- Mg2Ni3O8 (C2/m), at 600 K: r2SCAN+U 50% thermal conductivity accumulation frequency 105 1/cm, 90% thermal conductivity accumulation frequency 251 1/cm
- wurtzite gallium(III) antimonide (P63mc), calculated at 300 K: r2SCAN+rVV10 50% thermal conductivity accumulation frequency 42 1/cm, 90% thermal conductivity accumulation frequency 84 1/cm
- strontium chromate(VI) (I41/a), calculated at 300 K: r2SCAN 50% thermal conductivity accumulation frequency 68 1/cm, 90% thermal conductivity accumulation frequency 182 1/cm
- La3(TeO6)(BO3) (P63), calculated at 300 K: r2SCAN 50% thermal conductivity accumulation frequency 45 1/cm, 90% thermal conductivity accumulation frequency 129 1/cm